Computed values

KNpS3 (Pm-3m, No. 221) / r²SCAN+rVV10 / mean K Bader volume: 22.8 Å³ / mean Np Bader volume: 17.9 Å³ / mean S Bader volume: 32.0 Å³
SrRhSi (P4/nmm) / DFT-HSE06 / average volume per atom: 24.5 A^3/atom
Cu3RuO6 (R-3, No. 148) / DFT-r2SCAN / Js: 0.12 T / spin polarization of the density of states at the Fermi level: -93 %
ZnHgTi2O6 (R3), +1.2% uniaxial strain along [0001] / DFT-PBEsol (remark: without LO-TO splitting) / highest optical phonon frequency at Γ: 673 cm^-1
1T-SnSe2 (P-3m1) / r²SCAN+SOC (remark: The undoped crystal's own electrons and holes change the coefficient by 10 μV/K or more up to 10¹⁸ per cm³ at 600 K and up to 10¹⁹ at 900 K, and the second set's often at heavier doping and lower temperature too. Those values, of which some even have their sign reversed, hang on the gap, and on giving electrons and holes the same relaxation time. r2SCAN usually makes a gap too narrow. HSE06 gives these bands a gap of 1.21 eV) / intrinsic carrier concentration at 600 K: 5.7e+16 per cm³ / intrinsic carrier concentration at 900 K: 1.8e+18 per cm³
RbTlO (R3m, No. 160) / DFT-HSE06 (remark: doubtful) / orientationally averaged effective hole mass (harmonic average): 2.141 m₀
CrB-type TaB, vanadium on the tantalum site, 1 of 14 replaced / HISS+SOC / density of states N(E) averaged over approximately EF ± 0.4 eV: 0.156 states/eV per atom
Cu2BS3 (Cc, No. 9), T = 600 K / DFT-r2SCAN (remark: metallic, and in good metals electrons carry most of the heat; the lattice part leaves out scattering by electrons, so may be too high) / phonon thermal conductivity in the a direction inside one 100 nm grain: 2.6 W/m·K / phonon thermal conductivity in the b direction inside one 100 nm grain: 2.4 W/m·K / intragranular κ_lat along the c axis (grain size 100 nm): 2.8 W/m·K
Na3Bi2MnSe6 (P-1, No. 2) / r²SCAN+rVV10 shifted to the HSE06 gap / principal refractive index at 589 nm (axis nearly normal to the ab plane): 2.91 / 589 nm refractive index along an indicatrix axis inclined at 30° to b: 3.46 / 589 nm refractive index along an indicatrix axis inclined at 59° to a: 3.62
PdAu6Sn (P-6m2, No. 187), neutral palladium-on-gold antisite defect (site 2 of 2), supercell of 24 atoms / r²SCAN+SOC / density of states N(E) averaged over approximately EF ± 0.4 eV: 0.349 states/eV per atom
MgZrTe2 (P63/mmc, No. 194) / vdW-DF2 / formation energy from the elements: -0.68 eV atom⁻¹
MgMnB2O5 (P-1, No. 2), T = 300 K / r²SCAN+U / frequency ω at which the normalized cumulative κL of 100 nm grains reaches 50%: 96 cm^-1 / frequency ω at which the normalized cumulative κL of 100 nm grains reaches 90%: 277 cm^-1
Co5IrPt6 (Immm) / DFT-r2SCAN / first-neighbor distance r(Co–Pt): 2.64 Å / first-neighbor distance r(Co–Ir): 2.67 Å
YMg2Ir (Cmcm) / DFT-r2SCAN / Vzz at the Y nucleus: 9.25 ×10²¹ V/m² / ηQ(Y): 0.72 / Vzz at the Mg nucleus: 1.62 ×10²¹ V/m² / ηQ(Mg): 0.88 / absolute value of the nuclear quadrupole coupling constant of magnesium: 7.80 MHz / Mg NQR frequency ν_NQR (highest line): 2.10 MHz
β-Ga2O3 (C2/m), C on O's site next to Mg on Ga's site / PBE0 (remark: the host may rearrange around C_O–Mg_Ga(+1)) / double donor level (+/2+) above Ev: 2.83 eV / donor level (0/+) above Ev: 3.50 eV
Na2InBS4 (I-4, No. 82) / DFT-r2SCAN / orientationally averaged effective hole mass (harmonic average): 0.627 m₀